HSE06, as a correction to r2SCAN+rVV10 run on RbLi2Bi2SbSe3S3 in C2/m, (001) surface finished: HSE06 ionization potential of the most stable surface = 2.32 eV, depth of the HSE06 conduction band minimum below the vacuum level = 0.56 eV
DFT-r2SCAN run on Ge1 Ir1 Y2 in P21/m finished: heat of formation = -0.94 eV per atom
HSE06 + SOC run on huntite-type YSc3(BO3)4, hole carriers finished: thermopower at 600 K for a doping level of 1e+18 cm⁻³ = 768 μV K⁻¹, thermopower at 600 K for a doping level of 1e+19 cm⁻³ = 570 μV K⁻¹, thermopower at 600 K for a doping level of 1e+20 cm⁻³ = 373 μV K⁻¹, thermopower at 600 K for a doping level of 1e+21 cm⁻³ = 184 μV K⁻¹
DFT-r2SCAN run on Ag1 Co1 Ti2 in P4/mmm finished: heat of formation = -0.11 eV per atom